{"formula": "tetragonal Ti4FeIr3", "sg": "I4/mmm", "xc": "DFT (r2SCAN)", "elastic constant (C11) [GPa]": 319, "elastic constant (C12) [GPa]": 137, "elastic constant (C13) [GPa]": 190, "elastic constant (C33) [GPa]": 291, "elastic constant (C44) [GPa]": 91.1, "elastic constant (C66) [GPa]": 35.3}
{"formula": "YZnGa3", "sg": "C2", "xc": "DFT (r2SCAN)", "remark": "elastically unstable", "elastic constant (C44) [GPa]": 11.9, "elastic constant (C55) [GPa]": 30.4, "elastic constant (C66) [GPa]": 22.4, "elastic constant (C15) [GPa]": 1.1, "elastic constant (C25) [GPa]": -3.3, "elastic constant (C35) [GPa]": -9.2}
{"formula": "triclinic C10H8CuN2O6PV", "sg": "P-1", "xc": "r2SCAN+rVV10", "elastic constant (C24) [GPa]": 3.2, "elastic constant (C25) [GPa]": -4.6, "elastic constant (C26) [GPa]": -5.3, "elastic constant (C34) [GPa]": 3.3, "elastic constant (C35) [GPa]": 8.6, "elastic constant (C36) [GPa]": 0.2}
{"formula": "tetragonal cobalt mercury thiocyanate", "sg": "I-4", "xc": "r2SCAN and HSE06", "elastic constant (C16) [GPa]": -0.7}
{"formula": "orthorhombic Ru6Al5Si", "sg": "Cmmm", "xc": "DFT (r2SCAN)", "elastic constant (C11) [GPa]": 404, "elastic constant (C12) [GPa]": 135, "elastic constant (C13) [GPa]": 160, "elastic constant (C22) [GPa]": 404, "elastic constant (C23) [GPa]": 157, "elastic constant (C33) [GPa]": 378}
{"formula": "monoclinic Y4Ni6Al23", "sg": "C2/m", "xc": "DFT (r2SCAN)", "elastic constant (C44) [GPa]": 89.8, "elastic constant (C55) [GPa]": 71.2, "elastic constant (C66) [GPa]": 82.6, "elastic constant (C15) [GPa]": -3.2, "elastic constant (C25) [GPa]": 1.0, "elastic constant (C35) [GPa]": 7.2}
{"formula": "KHgSb", "sg": "P63/mmc", "xc": "r2SCAN+rVV10", "elastic constant (C11) [GPa]": 80.8, "elastic constant (C12) [GPa]": 33.2, "elastic constant (C13) [GPa]": 9.5, "elastic constant (C33) [GPa]": 22.4, "elastic constant (C44) [GPa]": 12.0}
{"formula": "orthorhombic BiSc2WO8", "sg": "Cmmm", "xc": "DFT (r2SCAN)", "elastic constant (C44) [GPa]": 77.2, "elastic constant (C55) [GPa]": 87.3, "elastic constant (C66) [GPa]": 34.5}
{"formula": "triclinic Ba2Ru7O18", "sg": "P-1", "xc": "DFT (r2SCAN)", "elastic constant (C44) [GPa]": 88.1, "elastic constant (C55) [GPa]": 65.0, "elastic constant (C66) [GPa]": 73.8, "elastic constant (C14) [GPa]": 9.5, "elastic constant (C15) [GPa]": -22.0, "elastic constant (C16) [GPa]": -1.8}
{"formula": "monoclinic Bi2Si2O7", "sg": "C2/m", "xc": "DFT (r2SCAN)", "remark": "elastically unstable", "elastic constant (C11) [GPa]": 293, "elastic constant (C12) [GPa]": 68.8, "elastic constant (C13) [GPa]": 104, "elastic constant (C22) [GPa]": 114, "elastic constant (C23) [GPa]": 90.5, "elastic constant (C33) [GPa]": 163}
{"formula": "monoclinic Sr3Sn2As4", "sg": "P21/c", "xc": "r2SCAN+rVV10", "elastic constant (C46) [GPa]": 7.2}
{"formula": "triclinic C20H12N2O4Pb", "sg": "P-1", "xc": "r2SCAN+rVV10", "elastic constant (C24) [GPa]": 1.1, "elastic constant (C25) [GPa]": -1.2, "elastic constant (C26) [GPa]": -13.6, "elastic constant (C34) [GPa]": 5.3, "elastic constant (C35) [GPa]": -2.5, "elastic constant (C36) [GPa]": -0.1}
{"formula": "monoclinic NiPd2Se6", "sg": "C2/m", "xc": "r2SCAN+rVV10", "elastic constant (C11) [GPa]": 39.2, "elastic constant (C12) [GPa]": 19.4, "elastic constant (C13) [GPa]": 20.1, "elastic constant (C22) [GPa]": 118, "elastic constant (C23) [GPa]": 49.8, "elastic constant (C33) [GPa]": 119}
{"formula": "InGaTe3", "sg": "Cc", "xc": "r2SCAN+rVV10 and r2SCAN", "elastic constant (C11) [GPa]": 53.2, "elastic constant (C12) [GPa]": 16.7, "elastic constant (C13) [GPa]": 16.0, "elastic constant (C22) [GPa]": 48.3, "elastic constant (C23) [GPa]": 9.6, "elastic constant (C33) [GPa]": 65.8}
{"formula": "triclinic Ti6IrN", "sg": "P-1", "xc": "DFT (r2SCAN)", "elastic constant (C45) [GPa]": 0.4, "elastic constant (C46) [GPa]": 5.3, "elastic constant (C56) [GPa]": 12.6}
{"formula": "C2H12GaN2O11P3", "sg": "Cc", "xc": "r2SCAN+rVV10", "elastic constant (C11) [GPa]": 86.5, "elastic constant (C12) [GPa]": 26.3, "elastic constant (C13) [GPa]": 35.3, "elastic constant (C22) [GPa]": 80.0, "elastic constant (C23) [GPa]": 35.0, "elastic constant (C33) [GPa]": 104}
{"formula": "triclinic C6H12FeN8O8", "sg": "P-1", "xc": "r2SCAN+rVV10", "elastic constant (C44) [GPa]": 8.1, "elastic constant (C55) [GPa]": 9.6, "elastic constant (C66) [GPa]": 12.6, "elastic constant (C14) [GPa]": 2.5, "elastic constant (C15) [GPa]": 6.8, "elastic constant (C16) [GPa]": -2.5}
{"formula": "monoclinic BaAlSbSe4", "sg": "P21/m", "xc": "r2SCAN+rVV10", "elastic constant (C11) [GPa]": 26.3, "elastic constant (C12) [GPa]": 8.5, "elastic constant (C13) [GPa]": 19.3, "elastic constant (C22) [GPa]": 67.9, "elastic constant (C23) [GPa]": 9.8, "elastic constant (C33) [GPa]": 51.2}
{"formula": "Rb2Sb2Se3S", "sg": "P1", "xc": "r2SCAN+rVV10", "elastic constant (C45) [GPa]": 5.4, "elastic constant (C46) [GPa]": -0.8, "elastic constant (C56) [GPa]": -0.7}
{"formula": "triclinic PtAu2F8", "sg": "P-1", "xc": "r2SCAN+rVV10", "elastic constant (C44) [GPa]": 25.3, "elastic constant (C55) [GPa]": 23.3, "elastic constant (C66) [GPa]": 15.8, "elastic constant (C14) [GPa]": -4.9, "elastic constant (C15) [GPa]": -7.4, "elastic constant (C16) [GPa]": 4.9}
{"formula": "orthorhombic Mg5Sn3", "sg": "Cmmm", "xc": "DFT (r2SCAN)", "elastic constant (C11) [GPa]": 75.7, "elastic constant (C12) [GPa]": 27.8, "elastic constant (C13) [GPa]": 38.7, "elastic constant (C22) [GPa]": 53.4, "elastic constant (C23) [GPa]": 18.0, "elastic constant (C33) [GPa]": 83.7}
{"formula": "rock-salt SrSe", "sg": "Fm-3m", "xc": "r2SCAN+rVV10", "elastic constant (C11) [GPa]": 111, "elastic constant (C12) [GPa]": 14.8, "elastic constant (C44) [GPa]": 22.9}
{"formula": "orthorhombic YNi4Cu", "sg": "Cmmm", "xc": "DFT (r2SCAN)", "elastic constant (C44) [GPa]": 61.6, "elastic constant (C55) [GPa]": 81.2, "elastic constant (C66) [GPa]": 62.9}
{"formula": "orthorhombic zirconium ruthenium phosphide", "sg": "Pnma", "xc": "DFT (r2SCAN)", "elastic constant (C44) [GPa]": 129, "elastic constant (C55) [GPa]": 126, "elastic constant (C66) [GPa]": 125}